Computed values

| crystal | space group | method | hole conductivity effective mass (directional harmonic mean) [m0] |
|---|---|---|---|
| MgBiS$_{2}$Br | C2/m | r2SCAN | 1.442 |